Computed values

Ga12Mn (space group Im-3, #204)
functional: MVS
remark: another spin order may be lower
magnetic moment: 3.07 μB/formula unit

BiLa2O6Ru (space group R3, #146)
functional: GGA-PBE
remark: another spin order may be lower
magnetic moment: 1.0 μB/formula unit

Al7C2Ti3 (space group P-3m1, #164)
functional: r2SCAN meta-GGA
magnetic moment: 0.00 μB/formula unit

B2BeSe4 (space group I-4, #82)
functional: r2SCAN meta-GGA
magnetic moment: 0.00 μB/formula unit

Br2O3Si2 (space group C2, #5)
functional: rev-vdW-DF2
magnetic moment: 0.00 μB/formula unit

MnNb2Ru3 (space group P4/mmm, #123)
functional: r2SCAN meta-GGA
remark: not the ground state
magnetic moment: 4.53 μB/formula unit

AlGaO3 (space group P63/mmc, #194)
functional: r2SCAN meta-GGA
magnetic moment: 0.00 μB/formula unit

CoHf4Se8 (space group C2/m, #12)
functional: AM05
remark: another spin order may be lower
magnetic moment: 1.63 μB/formula unit

F6FeK2Tl (space group P21/c, #14)
functional: r2SCAN+U
magnetic moment: 0.00 μB/formula unit

HfN6Re2 (space group I41/amd, #141)
functional: r2SCAN+rVV10
magnetic moment: 0.00 μB/formula unit

Cs2STe2 (space group P21, #4)
functional: r2SCAN+rVV10
magnetic moment: 0.00 μB/formula unit

O6Si2Zr (space group C2/c, #15)
functional: r2SCAN meta-GGA
magnetic moment: 0.00 μB/formula unit

AgF6Mn (space group P4/m, #83)
functional: r2SCAN+U
remark: the magnetic order is undecided
magnetic moment: 3.10 μB/formula unit

H2Mo3N (space group P-6m2, #187)
functional: r2SCAN meta-GGA
magnetic moment: 0.00 μB/formula unit

Cu2O7Sr4 (space group P21/c, #14)
functional: r2SCAN meta-GGA
magnetic moment: 0.00 μB/formula unit

GdAgS2 (space group R-3m)
functional: HSE06 hybrid DFT
remark: other calculations of this phase find no net moment
magnetic moment: 7.0 μB/formula unit

FNbO2 (space group P6/mmm, #191)
functional: r2SCAN meta-GGA
magnetic moment: 0.00 μB/formula unit

Sc2Ga3HO6F (space group P2/m)
functional: r2SCAN meta-GGA
magnetic moment: 0.00 μB/formula unit

Co2F3Li6NiO6 (space group C2/m, #12)
functional: r2SCAN+U
remark: the magnetic order is undecided
magnetic moment: 1.00 μB/formula unit

MgRh2 (space group P63/mmc, #194)
functional: r2SCAN+rVV10
magnetic moment: 0.00 μB/formula unit

BNNp (space group Cmcm, #63)
functional: r2SCAN meta-GGA
magnetic moment: 0.00 μB/formula unit

CoMnP (space group P-62m, #189)
functional: GGA-PBE
magnetic moment: 3.03 μB/formula unit

CsCl-type MgPd (space group Pm-3m, #221)
functional: r2SCAN meta-GGA
magnetic moment: 0.00 μB/formula unit

perovskite KCoF3 (space group Pm-3m)
functional: B3LYP
remark: in its own antiferromagnetic order
magnetic moment: 0.00 μB/formula unit

dolomite-type B2MgO6Sn
functional: r2SCAN meta-GGA
magnetic moment: 0.00 μB/formula unit

CeSb (space group P4/mmm)
functional: r2SCAN+rVV10
magnetic moment: 0.00 μB/formula unit

Nb5Si3B (space group P63/mcm)
functional: r2SCAN meta-GGA
magnetic moment: 0.00 μB/formula unit

Al4Mo31Rh5 (space group P4/nmm, #129)
functional: r2SCAN meta-GGA
magnetic moment: 0.00 μB/formula unit

Cd3ClHS3 (space group C2/c, #15)
functional: r2SCAN+rVV10
magnetic moment: 0.00 μB/formula unit

cubic perovskite BaRuO3 (space group Pm-3m)
functional: GGA-PBE
magnetic moment: 1.98 μB/formula unit

AgGaSc (space group P-6m2, #187)
functional: r2SCAN meta-GGA
magnetic moment: 0.26 μB/formula unit

B2Ru3Ti (space group P-62m, #189)
functional: r2SCAN meta-GGA
remark: the magnetic order is undecided
magnetic moment: 0.23 μB/formula unit